Computed values

At the PET-OMat-S (machine-learned potential) level, Fe2NiPd (space group Cmmm) (using the Fe2PtPd cell parameters) (remark: without LO-TO splitting) shows a highest Γ-point phonon frequency of 249 cm-1.

At the r2SCAN level, TbNiGe (space group Pnma) shows a 5d orbital population per Tb atom (occupied states) of 2.2, a mean energy of the filled terbium 5d states measured from the Fermi level of -2.60 eV, a 3d orbital population per Ni atom (occupied states) of 8.8, a mean energy of the filled nickel 3d states measured from the Fermi level of -1.80 eV, a 4s orbital population per Ge atom (occupied states) of 1.4 and a mean energy of the filled germanium 4s states measured from the Fermi level of -8.89 eV.

At the r²SCAN+rVV10 with HSE06 band edges level, H(i) in α-germanium telluride (space group R3m) (in the growth environment that most promotes this defect) shows an energy of formation for net charge +1 with the electron chemical potential at the VBM of 1.41 eV, an energy of formation for net charge 0 with the electron chemical potential at the VBM of 1.96 eV and an energy of formation for net charge -1 with the electron chemical potential at the VBM of 2.20 eV.

According to r2SCAN, NaLiSn4Cl10 (space group I422) (under 4 GPa) has a length of lattice vector a of 7.504 Å, a c-axis lattice parameter of 12.87 Å, a volumetric mass density of 3.939 g/cm³, an average nearest-neighbour interatomic distance of 2.691 Å, a d_min(Li–first shell) of 2.932 Å and a distance from Li to its farthest first-shell neighbor of 2.932 Å.

At the r2SCAN level, CuPuZrS4 (space group Imma) shows a 3d orbital population per Cu atom (occupied states) of 9.7, a mean energy of the filled copper 3d states measured from the Fermi level of -1.96 eV, a 6d orbital population per Pu atom (occupied states) of 2.1, a 5f orbital population per Pu atom (occupied states) of 5.3, a mean energy of the filled plutonium 5f states measured from the Fermi level of -0.92 eV and a 4d orbital population per Zr atom (occupied states) of 2.6.

At the r2SCAN level, Ag3O (space group P-31m) shows a r2SCAN plasma frequency of 1.76 eV, a r2SCAN square-wire resistivity ρ (w = 8 nm, T = 300 K) of 106.7 μΩ cm, a r2SCAN electron-phonon resistivity at 77 K in the Ziman approximation of 8.37 μΩ cm, a Drude relaxation time at 300 K (r2SCAN) of 28.2 fs, a r2SCAN phonon-limited TCR at 300 K of 0.381 % per K and a ratio of the largest to the smallest principal resistivity calculated with r2SCAN of 1.58.

According to r2SCAN, La3Ag2Ga (space group P-3m1) has a 4s orbital population per Ga atom (occupied states) of 1.3, a mean energy of the filled gallium 4s states measured from the Fermi level of -5.87 eV, a 4p orbital population per Ga atom (occupied states) of 2.2 and a mean energy of the filled gallium 4p states measured from the Fermi level of -1.27 eV.

At the r2SCAN level, RbK2CmV2O8 (space group P-3m1) shows a shortest V–O distance of 1.65 Å, a shortest Cm–O bond length of 2.32 Å, a shortest K–O distance of 2.58 Å and a shortest Rb–O distance of 3.08 Å.